With DFT (r2SCAN), we obtain for LuMg2Rh2 in I4/mmm a total spin moment per formula unit of 0.00 μB.